Simulation summary

Ca3AsCl3 (Pm-3m), Li_Ca; r²SCAN+rVV10 with HSE06 band edges (remark: further charges may be stable); unpaired electrons (charge 0): 1; unpaired electrons (charge -1): 0.00
InSbTe3 (R3m); hybrid DFT (HSE06) (remark: without spin-orbit coupling); calculated band gap: 0.15 eV